Calculated properties

According to DFT-r2SCAN, the complex formed by the oxygen self-interstitial and substitutional titanium on the zirconium site (O(i)–Ti(Zr)) in monoclinic ZrO2 (space group P2_1/c, #14) has a (+1/+2) CTL above the VBM of 0.20 eV, a (0/+1) CTL above the VBM of 0.64 eV and a (-2/0) CTL above the VBM of 1.55 eV.

According to DFT-r2SCAN, La3RuSn (space group Pm) has a La–Ru nearest-neighbor distance of 2.37 angstrom, a first-neighbor distance r(Ru–Ru) of 2.58 angstrom and a La–Sn nearest-neighbor distance of 3.22 angstrom.

At the r2SCAN+rVV10 level, SrCaIrAl (space group R3m) shows a n(Ir 5d) per atom summed over filled states of 8.5, a mean energy of the filled iridium 5d states measured from the Fermi level of -2.55 eV, a n(Al 3p) per atom summed over filled states of 2.4 and a mean energy of the filled aluminum 3p states measured from the Fermi level of -2.91 eV.

According to DFT-r2SCAN, CaWO4 (space group P2/c) (at 600 K) has a cubic force at classical thermal amplitudes (% of harmonic) of 20, a 100 × τ_4ph⁻¹/τ_total⁻¹ for heat-carrying modes of 21 and a percentage of lattice thermal conductivity from wave-like tunnelling of 29.

At the DFT-r2SCAN level, NiAuBi (space group F-43m, #216) shows a n(Bi 6p) per atom summed over filled states of 3.4 and a mean energy of the filled bismuth 6p states measured from the Fermi level of -3.71 eV.

At the DFT-HSE06 level, ZrNb2C2 (space group R-3m, #166) (remark: doubtful: it includes the strain energy of another functional's geometry) shows a formation energy per atom of -0.81 eV per atom.

According to DFT-r2SCAN, KInSbH (space group R3m) has a lattice parameter a of 4.568 angstrom and a cell length c of 19.46 angstrom.

According to DFT-r2SCAN, Sc4AuAsTe2 (space group P2/m, #10) has a reflectance trough wavelength of 750 nm and a reflectance at the dip of 31 %.

At the DFT-HSE06 level, KNaIn2Br4 (space group P2/m, #10) shows a calculated Eg (direct) of 3.13 eV and a calculated Eg (with SOC) of 2.96 eV.

At the DFT-r2SCAN level, V2RhPt9 (space group P4/mmm, #123) shows a n(V 3d) per atom summed over filled states of 3.7, a mean energy of the filled vanadium 3d states measured from the Fermi level of -2.27 eV, a n(Rh 4d) per atom summed over filled states of 8.3, a mean energy of the filled rhodium 4d states measured from the Fermi level of -2.25 eV, a n(Pt 5d) per atom summed over filled states of 8.9 and a mean energy of the filled platinum 5d states measured from the Fermi level of -3.84 eV.

According to DFT-r2SCAN, HfRh4In3 (space group I4/mmm, #139) has an EFG Vzz (Hf) of -3.47 ×10²¹ V/m², a Hf-site field-gradient asymmetry parameter of 0.00, a size of the Hf NMR quadrupolar coupling CQ of 283 MHz, a Hf NQR frequency ν_NQR (highest line) of 60.5 MHz, an EFG Vzz (Rh) of -1.67 ×10²¹ V/m² and a Rh-site field-gradient asymmetry parameter of 0.86.

According to r2SCAN+U, Mo3(PO4)4 (space group P21/c) has an energy above the convex hull of 52 meV/atom and a density ρ of 3.66 g/cm^3.

According to r2SCAN+U, FePuF6 (space group P-1, #2) has a mean atomic volume of 13.9 Å3/atom.

At the DFT-r2SCAN level, Sr2PdO4 (space group Pbam) (remark: without LO-TO splitting) shows a highest optical phonon frequency at Γ of 568 1/cm.

According to DFT-r2SCAN, Zr3Ir2Pd (space group Cmmm, #65) has a density of states at the Fermi energy including spin-orbit interaction of 0.75 per eV per atom.

According to r2SCAN+rVV10, the single-layer α-In2Se3 (octahedral indium down)/Td-WTe2 interface has a work of adhesion W_adh for rigid separation of 0.253 J/m2, an interfacial spacing of 3.427 angstrom, a contact work function of 4.738 eV and a ΔE_vac on adding the sheet of -0.799 eV.